Calculated properties

HSE06 hybrid DFT run on Al11O15N in P1, missing oxygen atom, site 1a at 0.5 1.0 0.25 (remark: further charges may be stable) finished: (2+/+) defect level above the top of the valence band = 2.53 eV, (2+/+) defect level below the bottom of the conduction band = 3.42 eV, (+/0) defect level above the top of the valence band = 2.91 eV, (+/0) defect level below the bottom of the conduction band = 3.04 eV
r2SCAN with HSE06 band edges run on 6H-ZnS in P63mc, sulfur on the zinc site, site 2a at 0 0 0 finished: (2+/+) defect level above the top of the valence band = 0.26 eV, (2+/+) defect level below the bottom of the conduction band = 3.14 eV, (+/0) defect level above the top of the valence band = 0.67 eV, (+/0) defect level below the bottom of the conduction band = 2.72 eV, (0/-) defect level above the top of the valence band = 1.96 eV, (0/-) defect level below the bottom of the conduction band = 1.43 eV
HSE06 hybrid DFT run on ZnAl2GeN4 in I-42m, carbon substituting for nitrogen (remark: further charges may be stable) finished: (2+/0) defect level above the top of the valence band = 0.41 eV, (2+/0) defect level below the bottom of the conduction band = 3.82 eV, (0/-) defect level above the top of the valence band = 1.74 eV, (0/-) defect level below the bottom of the conduction band = 2.49 eV
r2SCAN+rVV10 with HSE06 band edges run on Sb4(P2Se6)3 in P21/c, missing antimony atom, site 4e at 0.39 0.21 0.64 (remark: further charges may be stable) finished: (2+/+) defect level above the top of the valence band = 0.23 eV, (2+/+) defect level below the bottom of the conduction band = 1.84 eV, (+/-) defect level above the top of the valence band = 0.67 eV, (+/-) defect level below the bottom of the conduction band = 1.40 eV, (-/3-) defect level above the top of the valence band = 0.90 eV, (-/3-) defect level below the bottom of the conduction band = 1.17 eV
r2SCAN+rVV10 with HSE06 band edges run on BaLaAuTeSe2 in Cmcm, fluorine substituting for tellurium finished: (+/-) defect level above the top of the valence band = 0.77 eV, (+/-) defect level below the bottom of the conduction band = 0.99 eV
HSE06 hybrid DFT run on ordered Hg0.5Cd0.5Te in P3m1, nitrogen substituting for tellurium, site 1a at 0 0 0.37 finished: (0/-) defect level above the top of the valence band = 0.06 eV, (0/-) defect level below the bottom of the conduction band = 0.56 eV
r2SCAN+rVV10 with HSE06 band edges run on Rb2Hg3S4 in Ibam, interstitial mercury (remark: further charges may be stable) finished: (2+/0) defect level above the top of the valence band = 1.55 eV, (2+/0) defect level below the bottom of the conduction band = 1.17 eV
HSE06 hybrid DFT run on Mg2VN3 in Cmc21, magnesium on the vanadium site finished: (3+/2+) defect level above the top of the valence band = 0.31 eV, (3+/2+) defect level below the bottom of the conduction band = 2.74 eV